First-principles data

We ran r2SCAN meta-GGA on AuScGeO5 in No. 19 and found that its net magnetic moment is 0.00 μB per formula unit.

When Sr2TiCrO6 in No. 1 is calculated with PBE+U (remark: another spin order may be lower), the net magnetic moment is 2.0 μB per formula unit.